[GGA-PBEsol] NiPtCo2Si4 (Pm): cell volume V = 99.09 Å³, number of formula units Z = 1
[SevenNet-0 (machine-learned potential)] PtNbTi2 (Fm-3m): unit-cell volume = 260.5 Å³, number of formula units Z = 4, volume per atom = 16.28 Å³
[optB86b-vdW] PdO2 (palladium dioxide) (P63mc): unit cell volume = 69.60 Å³, number of atoms in the cell = 6, volume per atom = 11.60 Å³
[r²SCAN] Al4Ti2Hf (I4/mmm): unit cell volume (Z = 2) = 237.2 Å³
[r²SCAN] Zn2GeSiAs4 (I-4): volume of the unit cell = 351.8 Å³, number of formula units Z = 2, volume per atom = 21.99 Å³
[GGA-PBEsol] FeMn3Pt4 (I4/mmm) (remark: not the ground state): unit cell volume = 223.9 Å³, number of formula units Z = 2
[optB88-vdW] SnHgSeTe (P-6m2): unit-cell volume (8 atoms) = 308.6 Å³, volume per atom = 38.57 Å³
[r²SCAN] Ba4PbO5 (I4/m): volume of the unit cell = 410.4 Å³, number of atoms in the cell = 20
[PET-OMat-S+D3(BJ) (machine-learned potential)] Sb6Se4S2Te3 (P-1) (remark: doubtful: it relaxed to a cell whose proportions differ from the given one's by over 8%): cell volume V (15 atoms) = 414.9 Å³
[AM05] bcc tantalum metal: unit-cell volume = 35.23 Å³, number of atoms in the cell = 2, volume per atom = 17.61 Å³
[MS0] CaSn2Te3 (P-3m1): cell volume V = 195.0 Å³, number of atoms in the cell = 6
[r²SCAN] AuCo35Y12B24 (Cmmm): unit-cell volume (Z = 2) = 1567 Å³
[GGA-PBE] rock-salt nickel hydride: volume of the unit cell (Z = 4) = 51.58 Å³
[HSE] Ir2Bi2TeS (P21): unit-cell volume (12 atoms) = 256.6 Å³, volume per atom = 21.38 Å³
[MACE-MPA-0 (machine-learned potential)] Sr2HfZrO6 (I4/m): unit-cell volume = 283.6 Å³, number of formula units Z = 2, volume per atom = 14.18 Å³
[r²SCAN] CaMg3 (I4/mmm): unit cell volume (Z = 4) = 430.9 Å³
[r²SCAN] Mo2Ti3SiC4 (P63/mmc): cell volume = 221.6 Å³, number of formula units Z = 2
[HSE06+D3] C18H4Cl4N4S4 (P-1): volume of the conventional unit cell = 485.0 Å³, number of formula units Z = 1
[r2SCAN+rVV10] RuSrPF (P4/nmm): volume of the conventional unit cell = 137.9 Å³, number of atoms in the cell = 8
[r²SCAN] LaIrAl (P-62m): conventional cell volume = 188.6 Å³, number of formula units Z = 3, volume per atom = 20.96 Å³
[DFT-LDA] CuBSe2 (P3m1): unit cell volume (4 atoms) = 66.59 Å³
[r2SCAN+U] CoMg6O8 (Fm-3m): unit cell volume = 579.6 Å³, number of atoms in the cell = 60
[r2SCAN+U] MnHgAs4O12 (P-31m): unit cell volume (18 atoms) = 197.8 Å³, volume per atom = 10.99 Å³
[MACE-MPA-0 (machine-learned potential)] Cu2P2S7 (C2/m) (remark: doubtful: it relaxed to a cell whose proportions differ from the given one's by over 8%): volume of the conventional unit cell = 473.3 Å³, number of formula units Z = 2, volume per atom = 21.51 Å³
[PET-MAD-S 1.6 (machine-learned potential)] CoAsS (cobalt arsenic sulfide) (P213): cell volume V (12 atoms) = 173.0 Å³
[r2SCAN+rVV10] MoWSe4 (Cmm2): cell volume (12 atoms) = 253.0 Å³, volume per atom = 21.08 Å³
[sX-LDA] B2CS (I-42d): unit cell volume (Z = 4) = 136.7 Å³, volume per atom = 8.546 Å³
[rVV10] Sn2ReS2Se4 (P3m1): conventional cell volume = 218.3 Å³, number of formula units Z = 1, volume per atom = 24.25 Å³
[r²SCAN] GaNiMgSr (R3m): volume of the conventional unit cell (hexagonal axes) = 278.8 Å³, number of atoms in the cell = 12
[HSE] AlGaB2As4 (Ima2): volume of the unit cell = 578.6 Å³, number of formula units Z = 4
[PBE+U] TaTmEu2O6 (Fm-3m): unit cell volume = 581.6 Å³, number of atoms in the cell = 40, volume per atom = 14.54 Å³
[r²SCAN] MgScH4 (R-3m): cell volume (hexagonal axes) = 160.6 Å³, number of atoms in the cell = 18